First-principles data

When conduction-band electrons in LaPdAs (P6_3/mmc) is calculated with r2SCAN + SOC (remark: The undoped crystal's own electrons and holes change the coefficient by 10 μV/K or more up to 10²¹ per cm³ at 300 K, up to 10²¹ at 600 K and up to 10²¹ at 900 K, and the second set's often at heavier doping and lower temperature too. Those values, of which some even have their sign reversed, hang on the overlap, and on giving electrons and holes the same relaxation time. r2SCAN can close a real gap. HSE06 gives these bands no gap), the Seebeck coefficient at 900 K (doping 1e+21 per cm³) is -72 μV/K.

When ZnTiN2 (I-42d) is calculated with HSE06, the calculated least direct gap is 3.69 eV and the calculated band gap with spin-orbit coupling is 2.73 eV.

When CaCrP2O7 (P-1) (T/K = 300) is calculated with r2SCAN+U, the median free path (heat carriers) is 6.0 nm, the median speed (heat carriers) is 2.8 km/s and the median lifetime (heat carriers) is 2.1 ps.

We ran HSE06 on Os on Hf's site in amorphous HfO2 (remark: this method failed its lab check; a learned potential made the glass) and found that its standard deviation over sites of the transition level above valence band (+2/+1) is 0.15 eV, its standard deviation over sites of the transition level above valence band (+1/0) is 0.13 eV, its standard deviation over sites of the transition level above valence band (0/-1) is 0.22 eV and its standard deviation over sites of the transition level above valence band (-1/-2) is 0.16 eV.

When GaAl4N2As3 (R3m) is calculated with PET-OMat-S (machine-learned potential), the bulk modulus is 83 GPa.

We ran r²SCAN on Mg4Ag3Au2 (C2/m) and found that its reflectance (450 nm) is 75 %, its reflectance (550 nm) is 75 %, its reflectance (633 nm) is 76 % and its reflectance (650 nm) is 76 %.

We ran r2SCAN + SOC on hole transport in Dy2O2S (P-3m1) and found that its highest power factor over relaxation time (300 K) is 11 ×10¹⁰ W/(m K² s), its highest power factor over relaxation time (600 K) is 28 ×10¹⁰ W/(m K² s) and its highest power factor over relaxation time (900 K) is 42 ×10¹⁰ W/(m K² s).

When ordered Rb0.5K0.5ClF (I4mm) is calculated with r2SCAN shifted to the HSE06 gap, the refractive index at 589 nm (across c) is 1.46 and the refractive index at 589 nm (along c) is 2.08.

When SrIn2N2 (P6_3/mmc) is calculated with r²SCAN, the formation energy is -0.46 eV per atom.

We ran r2SCAN+U on CsVOF3 (Pbam) and found that its mean spins with what they induce (V) is 1 μB.

We ran r2SCAN with HSE06 band edges on Mg on the Sm site in Sm$_2$O$_2$(CN$_2$) (P$\bar{3}$m1) (remark: further charges may be stable) and found that its zero phonon line (electron capture at charge 0) is 4.07 eV, its relaxation energy (electron capture at charge 0) is 0.72 eV, its mean phonon energy (electron capture at charge 0) is 60 meV, its lower bound on the Huang Rhys factor (electron capture at charge 0) is 12.0, its classical barrier to nonradiative capture (electron capture at charge 0) is 3.91 eV and its emission peak if radiative (electron capture at charge 0) is 3.35 eV.

When Ti2Rh5Au (Pbam) is calculated with r²SCAN, the unscreened plasma energy of free electrons is 4.46 eV, the least unscreened plasma energy over polarisations is 3.90 eV, the lowest plasmon is 21.55 eV, the sunlight absorbed by an opaque piece is 35 %, the daylight through a 10 nm film is 9 % and the width of hyperbolic range is 0.00 eV.